Computed values

## K2Er2PaS6 (space group C2/m)
r2SCAN+rVV10 results
electron effective mass at 9° from [10−1]: 1.2 m0
m_e* along b: 1.4 m0
electron effective mass at 3° from [101]: 1.5 m0